DFT results

| crystal | symmetry | case | theory | result |
|---|---|---|---|---|
| hexagonal B₆BrCs₃H₁₂Se₄ | P6₃mc | fluorine incorporated on the selenium sublattice (FSe), 6c site (0.23, 0.77, 0.6) | HSE06 | (-/+) level relative to the valence band maximum 2.01 eV; (-/+) level's depth below the conduction band minimum 3.61 eV |
| tetragonal AgCsPo | P4/nmm | - | HSE06 | effective mass of electrons 0.13 m_0 |
| tetragonal Ca₅GeSi₂ | I4/mcm | - | r2SCAN | C11 87.4 GPa; C12 23.6 GPa; C13 26.0 GPa; C33 61.2 GPa; C44 30.0 GPa; C66 46.1 GPa |
| Ti2V | Cmmm | - | r2SCAN | largest sphere-integrated spin magnetic moment 1.99 Bohr magnetons |